Computed values

At the r²SCAN+rVV10 level, calcium chromate(VI) in I41/amd shows a density of 3.22 g/cm³, an energy above competing phases of -167 meV/atom and a cohesive energy of 5.46 eV/atom. In experiments on CaCrO4 (I41/amd), the density is 3.22 g/cm³ (293 K).

At the r²SCAN+rVV10 level, ordered Ba0.5Sr0.5TiO3 in Pmm2 shows an energy of formation of -3.5 eV per atom.